Calculated properties

Within r²SCAN+rVV10, MgIn2Bi (P4/mmm) is found to have a Drude plasma frequency of 7.57 eV, a √⟨v_F²⟩ of 12.5 ×10⁵ m/s, a product of electrical resistivity ρ and carrier mean free path λ of 11.1 ×10⁻¹⁶ Ω m², a lowest free-carrier plasma energy of 7.54 eV, a largest principal plasma frequency of 7.64 eV and a product of resistivity and electron mean free path along the most favourable axis of 10.9 ×10⁻¹⁶ Ω m².